Computed values

ZnCuNiY (space group #160) was studied in PBEsol+DMFT, where its γ equals 5.976 mJ/(mol K²).
Os4Ni2Sc3 (space group #141) was studied in r2SCAN, quasi-harmonic to first order, at constant pressure, with the electrons' part, if any, where its heat capacity at constant pressure at 300 K (r2SCAN) equals 218.7 J/(mol K).
Within DFT-r2SCAN, Mg2Cd3S5 (space group I-4m2) is found to have a min. optical phonon freq. at Γ (imag. as negative) of 45.13 1/cm, an isotropically averaged linear thermal expansion coefficient (TEC) at 300 K of 3.846 ppm/°C, a heat-capacity-weighted average of the mode Grüneisen parameters at 300 K of 0.452, a heat capacity Cp at 300 K of 226.6 J/(mol K) and a standard entropy at 298.15 K of 324.1 J/(mol K).
Pd3PtP (space group #12) was studied in PBEsol+DMFT, where its γ equals 4.515 mJ/(mol K²).
Within DFT-r2SCAN, Ba7Zr(BO3)6 (space group R-3) is found to have a phonon entropy Sph(50 K) of 83 J/(mol K), a phonon entropy Sph(100 K) of 237 J/(mol K), a phonon entropy Sph(200 K) of 509 J/(mol K), a phonon entropy Sph(298 K) of 710 J/(mol K), a phonon entropy Sph(600 K) of 1155 J/(mol K) and a phonon entropy Sph(1000 K) of 1526 J/(mol K).
Within r2SCAN+rVV10, NaLi2AcBi2 (space group P-3m1) is found to have a phonon entropy Sph(50 K) of 40.2 J/(mol K), a phonon entropy Sph(100 K) of 97.2 J/(mol K), a phonon entropy Sph(200 K) of 178.2 J/(mol K), a phonon entropy Sph(298 K) of 232.8 J/(mol K), a phonon entropy Sph(600 K) of 333.6 J/(mol K) and a phonon entropy Sph(1000 K) of 409.8 J/(mol K).
Ta2NiCaN4 (space group #63) was studied in DFT-r2SCAN, where its energy above the hull (EAH) equals 119 meV atom⁻¹, its atomisation energy per atom equals 6.33 eV atom⁻¹, its density of states at the Fermi level equals 0.25 per eV per atom, its bare electronic specific heat coefficient γ equals 4.64 mJ/(mol K²), its volumetric mass density equals 9.65 g/cm3 and its ΔHf (incl. SOC) equals -1.095 eV atom⁻¹.
Within DFT-r2SCAN, Pt5B2 (space group #15) is found to have an energy above the hull (EAH) of 72 meV atom⁻¹, an atomisation energy per atom of 6.01 eV atom⁻¹, a density of states at the Fermi level of 0.31 per eV per atom, a bare electronic specific heat coefficient γ of 5.11 mJ/(mol K²), a volumetric mass density of 18.25 g/cm3 and a ΔHf (incl. SOC) of -0.152 eV atom⁻¹.